{"formula": "B5NaO9Pb", "sg": "P21/c, #14", "case": "F incorporated on the O sublattice, site 4e at 0.33 0.65 0.07", "xc": "r2SCAN with HSE06 band edges", "remark": "further charges may be stable", "E(+/0) - E_VBM [eV]": 4.42, "donor ionization energy (+/0) [eV]": 1.53, "acceptor ionization energy (0/-) [eV]": 4.75, "E_CBM - E(0/-) [eV]": 1.19}
{"formula": "GeH2MgO4", "sg": "Cm, #8", "xc": "HSE06+D3", "computed energy band gap [eV]": 5.6}
{"formula": "TaWNi14", "sg": "P4/mmm", "xc": "r2SCAN", "J_s [T]": 0.25, "P(E_F) [%]": -79}
{"formula": "Sr2ThF8", "sg": "I4/mmm", "xc": "r2SCAN", "E_hull [meV/atom]": 63, "cohesive energy [eV per atom]": 5.80, "mass per unit volume [g cm⁻³]": 4.79, "SOC-corrected formation energy [eV per atom]": -4.299}
{"formula": "FrRb2PtO4", "sg": "Immm", "xc": "r2SCAN with spin–orbit coupling", "μ_orb of Pt (spins ∥ b) [Bohr magnetons]": 0.159}
{"formula": "In3Sn5", "sg": "Pmmm, #47", "xc": "r2SCAN", "mass per unit volume [g cm⁻³]": 7.22}
{"formula": "InLa12Sn3", "sg": "P4/mmm, #123", "xc": "r2SCAN", "In magnetic moment [Bohr magnetons]": -0.04}
{"formula": "AlNi14P", "sg": "P4/mmm, #123", "xc": "r2SCAN", "smallest nickel–nickel separation d_min [Å]": 2.44, "d_NN(Ni–P) [Å]": 2.44, "d_NN(Ni–Al) [Å]": 2.47}
{"formula": "Ag2PbSe3", "sg": "Cmc21, #36", "xc": "PBEsol", "volume [Å³/atom]": 28}
{"formula": "Cl8OTa2", "sg": "C2/m, #12", "xc": "r2SCAN+rVV10", "hole effective mass along [010] [m0]": 1.9, "hole effective mass at 15 degrees from the direction perpendicular to the ab plane [m0]": 4.0, "hole eff. mass (15° from a) [m0]": 11}
{"formula": "GaS5ScSr2", "sg": "Cmc21, #36", "case": "Mg incorporated on the Sc sublattice", "xc": "r2SCAN with HSE06 band edges", "no-phonon line energy for electron trapping by the defect in charge state 0 [eV]": 2.28, "lattice reorganization energy λ (e⁻ capture, initial q = 0) [eV]": 0.63, "mean phonon energy of the q → q − 1 electron-capture transition with q = 0 [meV]": 24, "lower limit of the Huang-Rhys parameter for electron capture at q = 0": 26.6, "configuration-coordinate crossing-point barrier for electron capture by the 0 charge state [eV]": 1.09, "free-to-bound emission peak (radiative electron capture, initial q = 0) [eV]": 1.65}
{"formula": "C11H11NO2", "sg": "P21/m, #11", "xc": "r2SCAN+rVV10", "computed energy band gap [eV]": 3.1}